compound; space group; system; functional; remark; result
V3Ge/Ge (110) interface; -; -; r²SCAN; -; interfacial energy γ 0.97 J m⁻²
Zn2Cd3Se2Te3; Imm2; (010) in-plane biaxial strain of +2%, no out-of-plane cell relaxation; GGA-PBEsol; -; softest optical mode frequency at q = 0 (negative if unstable) 31.18 cm^-1
GaRuHf; P-62m; -; r²SCAN; -; "per-atom electron population of the occupied Hf(5d) states 3.0; Hf 5d-band center vs. EF (occupied states) -2.54 eV; per-atom electron population of the occupied Ru(4d) states 7.3; Ru 4d-band center vs. EF (occupied states) -2.49 eV; per-atom electron population of the occupied Ga(4s) states 1.1; Ga 4s-band center vs. EF (occupied states) -7.36 eV"
Zn4TiZr; F-43m; -; r²SCAN; -; "largest local moment 1.36 μ_B; μ0M 0.31 T; modulus of the electron spin polarization P(EF) 21 %; FM stabilisation energy against the most favourable competing order 48 meV per magnetic atom"
Cu2GeSe2.267S0.733; Imm2; random substitutional alloy; r²SCAN; -; "E_mix 5.1 meV/atom; regular-solution interaction parameter 0.055 eV per shared site; density 5.37 g/cm³; relative volume deviation from Vegard's law -0.1 %"
P63/mmc CuScO2(11-20) on F-43m SiGe(110); -; -; r²SCAN+rVV10 with HSE06 band edges; -; "VBO (CuScO2 − SiGe) -0.99 eV; CBO (CuScO2 − SiGe) 1.66 eV"
Ti3HfO8; P-1; H interstitial, under the most favorable growth conditions for the defect; r²SCAN with HSE06 band edges; -; "energy of formation for net charge +1 with the electron chemical potential at the VBM -1.78 eV; energy of formation for net charge 0 with the electron chemical potential at the VBM 1.77 eV; energy of formation for net charge -1 with the electron chemical potential at the VBM 5.66 eV"
CrTi3V2P6O24; R3; -; r²SCAN+U; -; "per-atom electron population of the occupied P(3p) states 1.0; mean energy of the filled phosphorus 3p states measured from the valence band edge -7.78 eV; per-atom electron population of the occupied O(2p) states 5.0; mean energy of the filled oxygen 2p states measured from the valence band edge -5.53 eV"
CaAgCs2Br5; Cmc21; -; r²SCAN+rVV10; -; "⟨V_Bader⟩(Cs) 37.8 Å^3; ⟨V_Bader⟩(Ag) 25.5 Å^3; ⟨V_Bader⟩(Ca) 14.1 Å^3; ⟨V_Bader⟩(Br) 41.0 Å^3"
Ba3SiO5 (112)/NbRuSb (110); -; -; r²SCAN+rVV10; -; "ideal work of separation (W_sep) 1.35 J m⁻²; shortest nearest-neighbor distance across the interface 1.88 Å; interface dipole -3.90 eV"
TaLi3Se4; I-42m; -; AM05; doubtful: it includes the strain energy of another functional's geometry; E_f -0.94 eV/atom
HgAsP; R3m; -; r²SCAN+rVV10; -; "hull distance 62 meV/atom; E_coh per atom 2.39 eV/atom; density 6.87 g/cm³; heat of formation with spin-orbit effects included 0.084 eV/atom"
Sn2AgTi6; P-62m; -; GGA-PBEsol; -; softest optical mode frequency at q = 0 (negative if unstable) 96.19 cm^-1
AgPd3Sr2As4; P-4m2; -; r²SCAN; -; "shortest Pd–As bond length 2.50 Å; shortest Ag–As bond length 2.66 Å; shortest Sr–As bond length 3.36 Å"
Ho3PrS6; P21/m; at T = 600 K; r²SCAN; -; "ω at 50% κph accumulation (100 nm grains) 54 cm^-1; ω at 90% κph accumulation (100 nm grains) 111 cm^-1"
Pb6S5Se; C2/m; -; GGA-PBEsol; without LO-TO splitting; highest phonon wavenumber at q = 0 (without LO–TO splitting) 220 cm^-1
KLiMgO2; C2/m; neutral Mg vacancy, 30-atom cell; r²SCAN; -; "calculated largest energy gap near the Fermi level 3.634 eV; calculated HOMO-LUMO gap 0.049 eV"
Sn5Pt5Zr4Sc; R3m; -; r²SCAN; -; "G 59.7 GPa; Young modulus 157 GPa; ν 0.31; density 10.1 g/cm³; K 140 GPa; universal elastic anisotropy index 0.03"
Y2FeIr3; R-3m; -; r²SCAN; -; "average QTAIM charge of Y 1.67 e; average QTAIM charge of Fe 0.36 e; average QTAIM charge of Ir -1.23 e"
Mg2AuIn8; P4/mmm; -; r²SCAN; -; "plasma energy 7.47 eV; r.m.s. Fermi speed 11.1 ×10⁵ m/s; electrical resistivity times electron MFP 10.3 ×10⁻¹⁶ Ω m²; minimum unscreened plasma frequency 7.08 eV; largest principal plasma frequency 7.66 eV; figure of merit ρλ along the optimal transport axis 9.97 ×10⁻¹⁶ Ω m²"
Bi2Ca2Ra2S; I4/mmm; -; r²SCAN+rVV10; -; "radium electric field gradient (Vzz) -13.2 ×10²¹ V/m²; EFG asymmetry parameter η at the Ra site 0.00; calcium electric field gradient (Vzz) -4.76 ×10²¹ V/m²; EFG asymmetry parameter η at the Ca site 0.14; magnitude of CQ(Ca) 4.70 MHz; Ca NQR frequency ν_NQR (highest line) 1.00 MHz"
monoclinic HfO2; P21/c; Si on Hf's site next to interstitial N; HSE; -; "metastable acceptor level (0/1−) above Ev 2.49 eV; metastable acceptor level (0/1−) below Ec 3.20 eV; metastable double acceptor level (1−/2−) above Ev 4.97 eV; metastable double acceptor level (1−/2−) below Ec 0.72 eV"
FeLuB4; Pbam; -; r²SCAN; -; "plasma energy 2.25 eV; r.m.s. Fermi speed 3.10 ×10⁵ m/s; electrical resistivity times electron MFP 31.5 ×10⁻¹⁶ Ω m²; minimum unscreened plasma frequency 1.77 eV; largest principal plasma frequency 2.50 eV; figure of merit ρλ along the optimal transport axis 26.0 ×10⁻¹⁶ Ω m²"
Ti2ScTe4; C2/m; -; r²SCAN+rVV10; -; magnitude of the Ti spin magnetic moment with spin-orbit coupling 1.11 μ_B